Simulation summary

We ran Boltzmann transport at a constant relaxation time (r2SCAN's bands fitted to HSE06's, with spin-orbit coupling) on Cu2InGaSeS3 [P1] (temperature: 600, bands: hse06, doping: 19) and found that its Seebeck coefficient at 600 K and an electron concentration of 10¹⁹ cm⁻³ in the constant relaxation time approximation is -169 uV/K, its electron inertial (conductivity) effective mass at 600 K for n = 10¹⁹ cm⁻³ is 0.19 m_e, its complexity factor at 600 K under 10¹⁹ cm⁻³ electron doping is 0.8, its doping-optimized n-type power factor at 600 K for a 10 fs scattering time is 4.3 μW/(cm K²), its (S²σ)_max for electron doping along the highest-PF axis (CRTA, τ = 10 fs, T = 600 K) is 4.4 μW/(cm K²) and its n-type power factor anisotropy at 600 K (best-axis peak over worst-axis value at the same doping) is 1.1.